Calculated properties

Calculations on YZrBi (space group No. 129) with r²SCAN yield a cell volume V (6 atoms) of 159.9 Å³.

Calculations on TaNb3Se8 (space group No. 164) with r2SCAN+D3(BJ) yield a cell volume V of 263.4 Å³ and a number of atoms in the cell of 12.

Calculations on In4Au4BiSb3 (space group No. 215) with AM05 yield a cell volume V of 299.1 Å³, a number of formula units Z of 1 and a volume per atom of 24.93 Å³.

Calculations on Ca4CuSe5 (space group Immm) with PET-MAD-S 1.6 (machine-learned potential) yield a cell volume V (Z = 2) of 490.0 Å³ and a volume per atom of 24.50 Å³.